Calculated properties

Nb-V-Mo compound Nb3VMo8 (Immm) by DFT (r2SCAN) -> 450 nm reflectance 58 %, 550 nm reflectance 58 %, 633 nm reflectance 59 %, 650 nm reflectance 59 %
Sc3Ag2 (P-3m1) by DFT (PBEsol) -> calculated band gap 0.0 eV
sodium gadolinium molybdenum oxide Na5GdMo4O16 (I41/a) by DFT (r2SCAN) -> bulk modulus B 55 GPa
BaGd2S3 (C2/m), on the lattice of BaGd2Se3 by hybrid DFT (HSE06) -> magnetic moment per atom 0.0 μ_B/atom